formula	space group	method	result	measured
Sr₂CuZn	R3m	r2SCAN+rVV10	E_hull 0.0 meV atom⁻¹; cohesive energy per atom 2.55 eV/atom; theoretical density 3.93 g/cm^3	-
UTi2O6	C2/m	r2SCAN+U	E_hull 0.0 meV atom⁻¹; theoretical density 6.30 g/cm^3	density = 6.35 g/cm³ (brannerite, single crystal)